Calculated properties

r2SCAN with HSE06 band edges predicts that Br on S's site in CuPt2S4 (space group P2/m) (site 2m at 0.25 0 0.76, in the growth that favours it most) has a defect formation energy at the valence band maximum (q = +1) of 0.73 eV, a defect formation energy at the valence band maximum (q = 0) of 1.61 eV and a defect formation energy at the valence band maximum (q = -1) of 2.75 eV.

r2SCAN with HSE06 band edges predicts that a N(O) center in GeInO3 (space group P-31m) (Δμ at the growth limit of lowest defect ΔHf) (remark: further charges may be stable) has a defect formation energy at the valence band maximum (q = 0) of 2.72 eV and a defect formation energy at the valence band maximum (q = -1) of 4.46 eV.

r2SCAN with HSE06 band edges predicts that a Co(i) center in 4H-silicon carbide (Δμ at the growth limit of lowest defect ΔHf) has a defect formation energy at the valence band maximum (q = +3) of 3.12 eV, a defect formation energy at the valence band maximum (q = +2) of 3.13 eV, a defect formation energy at the valence band maximum (q = +1) of 3.74 eV, a defect formation energy at the valence band maximum (q = 0) of 5.15 eV and a defect formation energy at the valence band maximum (q = -1) of 7.00 eV.

r2SCAN+rVV10 with HSE06 band edges predicts that a La(i) center in NaCl-type lanthanum phosphide (Δμ at the growth limit of lowest defect ΔHf) (remark: further charges may be stable) has a defect formation energy at the valence band maximum (q = +3) of 1.14 eV, a defect formation energy at the valence band maximum (q = +2) of 1.25 eV, a defect formation energy at the valence band maximum (q = +1) of 1.38 eV and a defect formation energy at the valence band maximum (q = 0) of 1.50 eV.